Task: estimate the DFT (r2SCAN) result for Al2CO (space group R-3m).
Answer: cell volume V (hexagonal axes) 138.6 Å³ and number of atoms in the cell 12

Q: What does r²SCAN+rVV10 give for NaTl3Be2F8 (space group P-3m1)?
A: The cell volume V is 206.2 Å³ and the number of atoms in the cell is 14.

Q: What does hybrid DFT (HSE06) give for the lanthanum gallium aluminum oxide La3GaAl4O12 (space group Cm)?
A: The cell volume V is 531.8 Å³, the number of formula units Z is 2 and the volume per atom is 13.29 Å³.

Task: estimate the r²SCAN+rVV10 result for the cesium rubidium cadmium antimonide CsRbCd2Sb2 (space group P4mm).
Answer: cell volume V (6 atoms) 209.5 Å³

Task: estimate the DFT (r2SCAN) result for Sr4AgZn intermetallic (space group P4/mmm).
Answer: cell volume V (6 atoms) 225.7 Å³ and volume per atom 37.62 Å³

Q: What does DFT (r2SCAN) give for the chromium manganese arsenide CrMnAs (space group P4/nmm)?
A: The cell volume V is 106.1 Å³, the number of atoms in the cell is 6 and the volume per atom is 17.69 Å³.

Task: estimate the DFT (r2SCAN) result for Hg2Sc6N3S2 (space group P-3m1).
Answer: cell volume V 204.2 Å³ and number of formula units Z 1

Task: estimate the PET-OMat-S (machine-learned potential) result for Rb4Li4Te3Se (space group I4mm).
Answer: cell volume V 759.4 Å³, number of atoms in the cell 24 and volume per atom 31.64 Å³

Task: estimate the DFT (PBEsol) result for the barium strontium zinc phosphide BaSrZnP2 (space group Cmc2_1).
Answer: cell volume V (20 atoms) 520.7 Å³

Q: What does DFT (PBE) give for Mg2TiGeO6 (space group R3)?
A: The cell volume V (hexagonal axes, 30 atoms) is 315.4 Å³.

Task: estimate the DFT (PBEsol) result for the indium gallium aluminum arsenide In2GaAlAs4 (space group Pmm2).
Answer: cell volume V (8 atoms) 203.2 Å³

Task: estimate the r²SCAN+rVV10 result for Ca4Ag4Bi4Ge4(OH)3Se14Cl (space group P2_1/m).
Answer: cell volume V (Z = 2) 1615 Å³ and volume per atom 21.82 Å³

Q: What does r²SCAN+rVV10 give for KMgSb (space group P4/nmm)?
A: The cell volume V is 188.2 Å³ and the number of atoms in the cell is 6.

Task: estimate the DFT (r2SCAN) result for BaSrAu2P2 (space group P-3m1).
Answer: cell volume V 146.6 Å³, number of formula units Z 1 and volume per atom 24.43 Å³

Q: What does SevenNet-l3i5 (machine-learned potential) give for the indium gallium selenide InGaSe2 (space group P2/m)?
A: The cell volume V is 293.6 Å³ and the number of formula units Z is 3.

Task: estimate the r²SCAN+rVV10 result for Ni3CuCd4Zn4 intermetallic (space group Pm).
Answer: cell volume V (Z = 1) 172.2 Å³